AlAs3HfO12Tl2 in P213, cubic (temperature: 300) was studied in Boltzmann equation in r2SCAN, where its orientation-averaged phonon thermal conductivity at 300 K from r²SCAN Boltzmann transport calculations equals 0.97 W/m-K, its lowest principal lattice thermal conductivity at 300 K from the phonon Boltzmann equation with r2SCAN force constants equals 0.97 W/m-K, its κ_L,max/κ_L,min at 300 K (r2SCAN, BTE) equals 1.00, its mean phonon Γ/ω (r2SCAN, 300 K) equals 3.6 % and its wave-like tunneling fraction of the lattice thermal conductivity at 300 K calculated with r2SCAN equals 56 %.
BeHfO3 in R-3c (temperature: 300) was studied in Boltzmann equation in r2SCAN, where its orientation-averaged phonon thermal conductivity at 300 K from r²SCAN Boltzmann transport calculations equals 18.70 W/m-K, its lowest principal lattice thermal conductivity at 300 K from the phonon Boltzmann equation with r2SCAN force constants equals 18.45 W/m-K, its κ_L,max/κ_L,min at 300 K (r2SCAN, BTE) equals 1.04, its mean relative phonon linewidth at 300 K (BTE, r2SCAN) equals 1.16 % and its wave-like tunneling fraction of the lattice thermal conductivity at 300 K from the Boltzmann transport equation with r2SCAN equals 1.53 %.